Simulation summary

crystal	symmetry	theory	result	observed
SbPF6	Pm	r2SCAN+rVV10	distance to the convex hull 54 meV/atom; atomisation energy per atom 3.94 eV per atom; mass per unit volume 3.42 g/cm3; SOC-corrected formation energy -2.478 eV per atom	-
Cs₃(SeO₄)F	I4/mcm	DFT-r2SCAN	distance to the convex hull 0.0 meV/atom; atomisation energy per atom 3.73 eV per atom; mass per unit volume 4.61 g/cm3	-
manganese metavanadate	P-31m	r2SCAN+U	distance to the convex hull 75 meV/atom; mass per unit volume 4.56 g/cm3	-
NiNpF₆	Fm-3m	r2SCAN+U	distance to the convex hull 53 meV/atom; mass per unit volume 4.71 g/cm3	-
Li₄RaB₂N₄	C2/c	DFT-r2SCAN	distance to the convex hull 0.0 meV/atom; atomisation energy per atom 4.60 eV per atom; mass per unit volume 4.22 g/cm3; SOC-corrected formation energy -1.022 eV per atom	-
Cs₄CaSn₃Se₉	R3	r2SCAN+rVV10	distance to the convex hull 0.0 meV/atom; atomisation energy per atom 3.51 eV per atom; mass per unit volume 4.73 g/cm3; SOC-corrected formation energy -1.151 eV per atom	-
C₁₁H₁₆N₂O₃	P-1	r2SCAN+rVV10	distance to the convex hull 146 meV/atom; atomisation energy per atom 4.67 eV per atom; mass per unit volume 1.38 g/cm3	-
Ba₃PaV₂O₉	Cm	r2SCAN+U	distance to the convex hull 20 meV/atom; mass per unit volume 7.04 g/cm3; SOC-corrected formation energy -3.230 eV per atom	-
titanium dioxide	Pnma	DFT-r2SCAN	distance to the convex hull 67 meV/atom; atomisation energy per atom 6.71 eV per atom; mass per unit volume 2.70 g/cm3	TiO2 (phase not stated): cohesive energy 6.45 eV per atom (heats of formation); TiO2 (rutile, P42/mnm): density 4.2 g/cm³ (293 K)
FrHgSbTe₃	P2₁/m	r2SCAN+rVV10	distance to the convex hull 0.0 meV/atom; mass per unit volume 6.65 g/cm3; SOC-corrected formation energy -0.481 eV per atom	-
Na₃ZnIn₃Cl₈	R-3m	r2SCAN+rVV10	distance to the convex hull 67 meV/atom; atomisation energy per atom 3.05 eV per atom; mass per unit volume 3.17 g/cm3	-
Cs2LaPu3O12	C2/m	DFT-r2SCAN	distance to the convex hull 24 meV/atom; atomisation energy per atom 5.47 eV per atom; mass per unit volume 6.73 g/cm3; SOC-corrected formation energy -2.827 eV per atom	-